{"formula": "Tb4ZrAl15", "sg": "R-3m", "xc": "r²SCAN", "volume of the conventional unit cell (hexagonal axes) [Å³]": 1124, "number of atoms in the cell": 60}
{"formula": "In₃AlP₄", "sg": "#8", "xc": "revPBE", "conventional cell volume [Å³]": 410.4, "number of formula units Z": 2, "volume per atom [Å³]": 25.65}
{"formula": "AcPdBiSb", "sg": "P4/nmm", "xc": "r²SCAN", "unit-cell volume [Å³]": 230.9, "number of atoms in the cell": 8}
{"formula": "Ti₅Se₄", "sg": "#87", "xc": "r²SCAN", "unit cell volume [Å³]": 327.6, "number of atoms in the cell": 18}
{"formula": "Pb₃Sn₂S₇", "sg": "#139", "xc": "GGA-PBEsol", "unit cell volume [Å³]": 579.6, "number of formula units Z": 2}
{"formula": "Tl2O2ClBr", "sg": "Pmm2", "xc": "rVV10", "volume of the unit cell [Å³]": 136.2, "number of formula units Z": 1, "volume per atom [Å³]": 22.70}
{"formula": "zirconium(IV) oxide (ZrO₂)", "sg": "#29", "xc": "GGA-PBEsol", "unit cell volume [Å³]": 134.8, "number of formula units Z": 4}
{"formula": "LuCo3", "sg": "Pm-3m", "xc": "r²SCAN", "cell volume V (4 atoms) [Å³]": 55.40}
{"formula": "La₃Au₄Ga₇", "sg": "#12", "xc": "r²SCAN", "cell volume [Å³]": 581.0, "number of formula units Z": 2}
{"formula": "copper aluminium ditelluride (CuAlTe₂)", "sg": "#166", "xc": "SevenNet-l3i5 (machine-learned potential)", "unit cell volume (hexagonal axes) [Å³]": 269.1, "number of formula units Z": 3}
{"formula": "AgAlTe2", "sg": "I-42d", "xc": "GGA-PBE", "conventional cell volume (16 atoms) [Å³]": 500.4, "volume per atom [Å³]": 31.27}
{"formula": "zinc-blende tin monocarbide", "sg": "#216", "xc": "r²SCAN", "volume of the conventional unit cell (Z = 4) [Å³]": 128.7}
{"formula": "B1 barium monoselenide", "xc": "r2SCAN+rVV10", "volume of the unit cell [Å³]": 288.6, "number of formula units Z": 4}
{"formula": "Ga5AlNSb5", "sg": "Cm", "xc": "GGA-PBE", "unit cell volume [Å³]": 635.7, "number of atoms in the cell": 24, "volume per atom [Å³]": 26.49}
{"formula": "Cd5S3Se2", "sg": "R3m", "xc": "PET-OMat-S (machine-learned potential)", "unit cell volume (hexagonal axes) [Å³]": 828.1, "number of formula units Z": 3}
{"formula": "Sc₂Zr₇N₁₀", "sg": "#12", "xc": "r²SCAN", "cell volume V [Å³]": 471.2, "number of formula units Z": 2}